Calculations on orthorhombic Zr$_3$Mg in Pmmn, #59 with r2SCAN meta-GGA yield an imaginary part of the interband dielectric function at 0.5 eV of 75, an imaginary part of the interband dielectric function at 0.75 eV of 58, an imaginary part of the interband dielectric function at 1 eV of 48, an imaginary part of the interband dielectric function at 1.25 eV of 40, an imaginary part of the interband dielectric function at 1.5 eV of 29 and an imaginary part of the interband dielectric function at 2 eV of 24. Calculations on tetragonal Pt$_3$Mn in I4/mmm, #139 with r2SCAN meta-GGA yield an imaginary part of the interband dielectric function at 0.5 eV of 115, an imaginary part of the interband dielectric function at 0.75 eV of 63, an imaginary part of the interband dielectric function at 1 eV of 41, an imaginary part of the interband dielectric function at 1.25 eV of 38, an imaginary part of the interband dielectric function at 1.5 eV of 40 and an imaginary part of the interband dielectric function at 2 eV of 30. With r2SCAN meta-GGA, we obtain for Ti6RhC4 in Cmcm an imaginary part of the interband dielectric function at 0.5 eV of 78, an imaginary part of the interband dielectric function at 0.75 eV of 52, an imaginary part of the interband dielectric function at 1 eV of 48, an imaginary part of the interband dielectric function at 1.25 eV of 31, an imaginary part of the interband dielectric function at 1.5 eV of 22 and an imaginary part of the interband dielectric function at 2 eV of 18. With r2SCAN meta-GGA, we obtain for orthorhombic Al$_3$PdSr in Pnma, #62 an imaginary part of the interband dielectric function at 0.5 eV of 64, an imaginary part of the interband dielectric function at 0.75 eV of 52, an imaginary part of the interband dielectric function at 1 eV of 36, an imaginary part of the interband dielectric function at 1.25 eV of 24, an imaginary part of the interband dielectric function at 1.5 eV of 20 and an imaginary part of the interband dielectric function at 2 eV of 18.